compound, space group, method, remark, result
half-Heusler ZrPdSn, -, GGA-PBEsol, doubtful: two programs disagree under PBEsol, conventional cell volume 250.9 Å³; number of formula units Z 4
SrLaPtAs2, C2/m, r²SCAN, -, conventional cell volume 504.4 Å³; number of formula units Z 4
Lu5Se4P, I4/mmm, GGA-PBEsol, -, conventional cell volume 424.3 Å³; number of formula units Z 2
NiIr2Zn, P4/mmm, r²SCAN, -, conventional cell volume (4 atoms) 51.56 Å³
Cd3ZnS3Se, P4/mmm, DFT-LDA, -, conventional cell volume (8 atoms) 152.2 Å³
Ba3Ni2O4(PO4)2, P-3m1, r2SCAN+U, -, conventional cell volume 1032 Å³; number of formula units Z 4
Na2LiFeH6, P-3m1, DFT-LDA, -, conventional cell volume 101.7 Å³; number of atoms in the cell 10
CoPd3Zn4, P4/mmm, MACE-MPA-0 (machine-learned potential), -, conventional cell volume (8 atoms) 110.8 Å³
SnGe2O6, C2/c, rigid-ion Morse (force field), -, conventional cell volume (36 atoms) 492.9 Å³; volume per atom 13.69 Å³
ZrNbMo2Cr4C4, I4mm, PET-OMAD-S (machine-learned potential), -, conventional cell volume (24 atoms) 271.0 Å³
MgCdZn2Se2S2, C2, CAM-B3LYP, -, conventional cell volume 377.2 Å³; number of formula units Z 2
Na2I3BrF2, I4mm, PET-MAD-S 1.6 (machine-learned potential), -, conventional cell volume (16 atoms) 459.4 Å³
K3InBr4, Pm-3m, r2SCAN+rVV10, -, conventional cell volume 279.5 Å³; number of atoms in the cell 8; volume per atom 34.94 Å³
SiNHCl7, P1, r2SCAN+rVV10, -, conventional cell volume (Z = 2) 486.8 Å³; volume per atom 24.34 Å³
Hg3STe2, P3m1, GGA-PBE, -, conventional cell volume 200.2 Å³; number of atoms in the cell 6
LiZnAsO4, Imma, r²SCAN, -, conventional cell volume (28 atoms) 287.8 Å³
Li3CeU2S6, C2/m, r²SCAN, -, conventional cell volume 522.7 Å³; number of atoms in the cell 24; volume per atom 21.78 Å³
HfSSe, C2/m, rev-vdW-DF2, -, conventional cell volume 283.4 Å³; number of atoms in the cell 12
Pb2AlNbO6, P4/mmm, SevenNet-l3i5 (machine-learned potential), -, conventional cell volume (10 atoms) 126.9 Å³
Mg2SnPBr3, P4/mmm, SevenNet-l3i5 (machine-learned potential), -, conventional cell volume (7 atoms) 179.6 Å³
Cu3In, P6_3/mmc, r2SCAN+rVV10, -, conventional cell volume (Z = 2) 109.1 Å³
PdCd, P4/mmm, GGA-PBEsol, -, conventional cell volume (2 atoms) 33.16 Å³
W, Im-3m, DFT-LDA, -, conventional cell volume (2 atoms) 31.04 Å³
α-GeSe, Pnma, vdW-DF-cx, -, conventional cell volume (8 atoms) 183.8 Å³
NiPdAu2, P4/mmm, r²SCAN, -, conventional cell volume (4 atoms) 60.56 Å³
Pb3GeSn2, Imm2, GGA-PBEsol, -, conventional cell volume (12 atoms) 429.4 Å³; volume per atom 35.79 Å³
Sm3ONSe2, C2/m, r²SCAN, -, conventional cell volume (Z = 4) 621.6 Å³
L12 Ni3Fe, -, r²SCAN, -, conventional cell volume 43.39 Å³; number of formula units Z 1
lutetium scandate (LuScO3), P6_3/mmc, GGA-PBEsol, -, conventional cell volume (Z = 2) 130.0 Å³; volume per atom 13.00 Å³
CoNi3, Cmmm, r²SCAN, -, conventional cell volume 84.64 Å³; number of formula units Z 2
CuZnS2, P3m1, r²SCAN, -, conventional cell volume (4 atoms) 73.64 Å³
Sn3Si7, R3m, PET-OMat-S (machine-learned potential), -, "conventional cell volume (hexagonal axes, 30 atoms) 741.2 Å³"